We ran r2SCAN+rVV10 on Hf₄O (space group #221) and found that its cell volume V (5 atoms) is 89.73 Å³ and its volume per atom is 17.95 Å³. When ordered Ga₀.₅Al₀.₅P (space group #156) is calculated with r²SCAN, the cell volume V is 326.0 Å³ and the number of atoms in the cell is 16. When FeAl₂Si (space group #194) is calculated with rMS-RPBEl, the cell volume V is 107.0 Å³, the number of atoms in the cell is 8 and the volume per atom is 13.37 Å³. We ran PBE on PbRuO₄ (space group #113) and found that its cell volume V (Z = 2) is 161.7 Å³ and its volume per atom is 13.48 Å³. When Ta₆Ni₈Os₈Be₇ (space group #225) is calculated with r²SCAN, the cell volume V is 1424 Å³ and the number of formula units Z is 4. When VFeCoNi (space group #47) is calculated with LDA, the cell volume V is 41.43 Å³, the number of atoms in the cell is 4 and the volume per atom is 10.36 Å³. We ran PET-OMat-S+D3(BJ) (machine-learned potential) on vacancy-ordered double perovskite Rb₂SnBr₆ (space group #225) and found that its cell volume V is 1227 Å³ and its number of formula units Z is 4. When beta-YbPdSn is calculated with r²SCAN, the cell volume V is 264.1 Å³ and the number of formula units Z is 4. When PbSi2N4 (space group P21/m) is calculated with PET-OMAD-S (machine-learned potential), the cell volume V (14 atoms) is 181.5 Å³. When TaSbO₄ (space group #2) is calculated with r²SCAN, the cell volume V (Z = 4) is 332.6 Å³ and the volume per atom is 13.86 Å³. We ran r²SCAN on Bi₆MoO₁₂ (space group #148) and found that its cell volume V (hexagonal axes) is 877.2 Å³ and its number of formula units Z is 3. We ran PBEsol on γ-Sn₃N₄ and found that its cell volume V (Z = 8) is 739.9 Å³ and its volume per atom is 13.21 Å³. We ran GAM on RuSe₂ (space group #136) and found that its cell volume V is 127.6 Å³, its number of formula units Z is 2 and its volume per atom is 21.27 Å³. When Na₃YBr₆ (space group #14) is calculated with r2SCAN+rVV10, the cell volume V is 573.2 Å³, the number of formula units Z is 2 and the volume per atom is 28.66 Å³. We ran rev-vdW-DF2 on VPtSSe₃ (space group #156) and found that its cell volume V is 120.7 Å³ and its number of atoms in the cell is 6. When Sr₃CoC₃PN₂ (space group #6) is calculated with r2SCAN+rVV10, the cell volume V is 378.4 Å³, the number of formula units Z is 2 and the volume per atom is 18.92 Å³. When Co₂ZrSi₂ (space group #139) is calculated with LDA, the cell volume V is 129.1 Å³, the number of atoms in the cell is 10 and the volume per atom is 12.91 Å³. When V₂MoSe₈ (space group #35) is calculated with r²SCAN, the cell volume V is 686.4 Å³ and the number of atoms in the cell is 22. When TiNbInC (space group #164) is calculated with r²SCAN, the cell volume V (Z = 2) is 123.3 Å³. When Cs2PtAs2 (space group Cmcm) is calculated with r²SCAN, the cell volume V (20 atoms) is 728.8 Å³. We ran PET-OMat-S (machine-learned potential) on Pt3In3Sn2 (space group Pm) and found that its cell volume V is 173.5 Å³, its number of atoms in the cell is 8 and its volume per atom is 21.69 Å³. When C40 CrSi2 (space group P6222) is calculated with PW91, the cell volume V (Z = 3) is 107.6 Å³. When VRu₅ (space group #1) is calculated with SOGGA, the cell volume V (Z = 1) is 78.96 Å³. When BaCoSn (space group #129) is calculated with r2SCAN+rVV10, the cell volume V is 168.1 Å³ and the number of atoms in the cell is 6. When Rb2InFeO4 (space group P21/m) is calculated with PBE+U, the cell volume V (16 atoms) is 298.9 Å³ and the volume per atom is 18.68 Å³. When SiN₂O₇ (space group #2) is calculated with r2SCAN+rVV10, the cell volume V is 503.6 Å³ and the number of atoms in the cell is 40. When MgV₂O₄ (space group #63) is calculated with r²SCAN, the cell volume V (28 atoms) is 268.0 Å³. We ran r²SCAN on NbAuZn (space group #107) and found that its cell volume V is 97.44 Å³ and its number of atoms in the cell is 6. We ran PBEsol on Ta4Co3Ni (space group Amm2) and found that its cell volume V (16 atoms) is 221.5 Å³. We ran LDA on ordered W₀.₂₅Mo₀.₇₅S₂ (space group #6) and found that its cell volume V is 205.4 Å³ and its number of atoms in the cell is 12. When Li₂AuBi (space group #225) is calculated with RPBE, the cell volume V is 308.4 Å³ and the number of atoms in the cell is 16. We ran PET-OMat-S (machine-learned potential) on AuCuIn (space group #216) and found that its cell volume V is 249.3 Å³, its number of atoms in the cell is 12 and its volume per atom is 20.78 Å³.